First-principles data

TaZn3 (P63/mmc) was studied in r2SCAN+SOC, where its unit cell volume (Z = 4) equals 234.7 Å³ and its volume per atom equals 14.67 Å³.
AgCo3N (Pm-3m) was studied in r²SCAN, where its volume of the conventional unit cell (Z = 1) equals 55.70 Å³ and its volume per atom equals 11.14 Å³.
Within r²SCAN, Sc2Ti3Ge3 (P63/mcm) is found to have a volume of the unit cell (Z = 2) of 281.4 Å³.
CuCa (P63/mmc) was studied in r²SCAN, where its unit-cell volume equals 212.2 Å³ and its number of atoms in the cell equals 8.
Within SevenNet-l3i5 (machine-learned potential), Al4SiC4 (P63mc) is found to have a unit cell volume of 206.1 Å³ and a number of atoms in the cell of 18.
Within HSE06, Zn7CdSe8 (F-43m) is found to have a volume of the conventional unit cell of 1526 Å³, a number of formula units Z of 4 and a volume per atom of 23.85 Å³.
Mg5S2Se3 (I-4m2) was studied in PET-OMat-S (machine-learned potential), where its unit-cell volume equals 507.1 Å³ and its number of formula units Z equals 2.
KNaZn2Sb2 (P-3m1) was studied in PBEsol, where its conventional cell volume (6 atoms) equals 166.4 Å³.
Within PET-OMat-S (machine-learned potential), In4SiGeS10 (P1) is found to have a unit cell volume (16 atoms) of 468.6 Å³.
ReAgTlCl6 (P-31c) was studied in r2SCAN+rVV10, where its volume of the unit cell equals 506.7 Å³ and its number of atoms in the cell equals 18.
Within r2SCAN+U, Co4CdO8 (C2/m) is found to have a unit cell volume (26 atoms) of 293.3 Å³.
Within PBEsol, Ga3AlN3P (R3m) is found to have a unit cell volume (hexagonal axes) of 315.5 Å³ and a number of atoms in the cell of 24.